Calculated properties

RuZn (space group P4/nmm, no. 129) by r²SCAN -> DOS at EF 0.37 per eV per atom
Sc4Ni3 (space group C2/m, no. 12) by r²SCAN -> DOS at EF 0.63 per eV per atom
LaPd2Bi (space group P6_3/mmc, no. 194) by r²SCAN -> DOS at EF 0.44 per eV per atom
Ag5Al6 (space group C2/m) by r²SCAN -> DOS at EF 0.29 per eV per atom
Ni2Pt (space group P-1, no. 2) by r²SCAN -> DOS at EF 1.16 per eV per atom
Hf4Mo2C3As3 (space group C2/c, no. 15) by r²SCAN -> DOS at EF 0.27 per eV per atom
Yb3Ni7B2 (space group P6_3/mmc, no. 194) by r²SCAN -> DOS at EF 1.20 per eV per atom
Cr5Ga (space group Cmmm) by r²SCAN -> DOS at EF 0.038 per eV per atom